Calculated properties

SevenNet-0+D3(BJ) (machine-learned potential) predicts that Ca1 Se3 Sr2 (Cmcm) (+3.38% shear deformation between [001] and [010]) has a strain-induced change in total energy of 2.397 meV atom⁻¹ and a shearing stress (τ) of 0.779 GPa.
vdW-DF-C09 gives ordered Si₀.₅Sn₀.₅ (Pmma) (+3.6% (001) biaxial strain, out-of-plane dimension fixed) a strain-induced change in total energy of 25.17 meV atom⁻¹ and a ⟨σ∥⟩ (tension positive) of 3.864 GPa.
GFN1-xTB (tight binding) predicts that In2GaAlN4 (Imm2) (+1% biaxial strain in the (001) plane) has a strain-induced change in total energy of 0.842 meV atom⁻¹ and a ⟨σ∥⟩ (tension positive) of 0.904 GPa.
r2SCAN meta-GGA gives Ga1 In1 S2 Se1 (Cm) (ε_biax = +2.25% in the (001) plane) a strain-induced change in total energy of 4.900 meV atom⁻¹ and a ⟨σ∥⟩ (tension positive) of 1.345 GPa.
GFN1-xTB (tight binding) predicts that As1 B4 P3 (I-42m) (ε_[001] = -1%, uniaxial) has a strain-induced change in total energy of 0.964 meV atom⁻¹ and an applied uniaxial stress (σ > 0 for tension) of -2.506 GPa.
MACE-MPA-0 (machine-learned potential) gives Cs2KRbAu4Se4 (Imm2) (+2% uniaxial strain along [100]) (remark: doubtful: it relaxed to a cell whose proportions differ from the given one's by over 8%) a strain-induced change in total energy of 1.526 meV atom⁻¹ and an applied uniaxial stress (σ > 0 for tension) of 0.618 GPa.
r2SCAN meta-GGA gives zinc-blende GaN (F-43m) (-2.4% (001) biaxial strain, out-of-plane dimension fixed) a strain-induced change in total energy of 19.45 meV atom⁻¹ and a ⟨σ∥⟩ (tension positive) of -11.56 GPa.
PET-OMAD-S (machine-learned potential) predicts that ZnO (F-43m) (+2.4% uniaxial strain along [001], other dimensions held) has a strain-induced change in total energy of 3.554 meV atom⁻¹ and an applied uniaxial stress (σ > 0 for tension) of 3.988 GPa.
PET-MAD-S 1.6 (machine-learned potential) predicts that Ba1 Hf1 S4 Sr1 (Cmmm) (ε_biax = -0.5% in the (001) plane) has a strain-induced change in total energy of 0.443 meV atom⁻¹ and a ⟨σ∥⟩ (tension positive) of -0.539 GPa.
r2SCAN meta-GGA predicts that scheelite CaWO₄ (+1.5% (001) biaxial strain, out-of-plane dimension fixed) has a strain-induced change in total energy of 3.719 meV atom⁻¹ and a ⟨σ∥⟩ (tension positive) of 2.915 GPa.
WC gives L12 Ag₃In (+3.6% shear deformation between [110] and [001]) (remark: doubtful) a strain-induced change in total energy of 1.182 meV atom⁻¹.
r2SCAN+D3(BJ) gives CH₃F₂NOS (P-1) (ε_biax = -2% in the (100) plane) a strain-induced change in total energy of 0.529 meV atom⁻¹ and a ⟨σ∥⟩ (tension positive) of -0.366 GPa.
r2SCAN meta-GGA predicts that calcite-type MgCO₃ (ε_[1-100] = -1.5%, uniaxial) has a strain-induced change in total energy of 1.647 meV atom⁻¹ and an applied uniaxial stress (σ > 0 for tension) of -3.512 GPa.
r2SCAN meta-GGA gives ordered GaP₀.₇₅As₀.₂₅ (P3m1) (ε_biax = -1% in the (11-20) plane) a strain-induced change in total energy of 2.471 meV atom⁻¹ and a ⟨σ∥⟩ (tension positive) of -1.916 GPa.
DFT (PBEsol) predicts that Br3 Cl1 Cs2 Hg1 (Immm) (+1% (100) biaxial strain, out-of-plane dimension fixed) has a strain-induced change in total energy of 0.876 meV atom⁻¹ and a ⟨σ∥⟩ (tension positive) of 0.361 GPa.
PET-OMat-S (machine-learned potential) predicts that Cu2 O4 Si1 (I-42d) (ε_biax = -0.8% in the (001) plane) has a strain-induced change in total energy of 0.572 meV atom⁻¹ and a ⟨σ∥⟩ (tension positive) of -0.983 GPa.
MACE-MPA-0+D3(BJ) (machine-learned potential) predicts that C4H5NO4Se (P-1) (+0.8% uniaxial strain along [010]) (remark: doubtful: a label or description may not fit the structure that was computed) has a strain-induced change in total energy of 0.045 meV atom⁻¹ and an applied uniaxial stress (σ > 0 for tension) of 0.206 GPa.